Calculated properties

Formula; Symmetry; Theory; States at the Fermi level [per eV per atom]
RhErSi; Pnma, No. 62; r2SCAN; 0.39
gamma′-AlNi3; Pm-3m, No. 221; r2SCAN; 0.51
ZnCuRhTi; F-43m, No. 216; r2SCAN; 0.82
Au3AgPd3; P63/m, No. 176; r2SCAN; 0.35
CuRu3Hf4; Pmmm, No. 47; r2SCAN; 0.46
V5Al8; Cm; r2SCAN; 0.42
IrMnY; Imma, No. 74; r2SCAN; 0.63
GaTi3N; Pm-3m, No. 221; r2SCAN; 0.82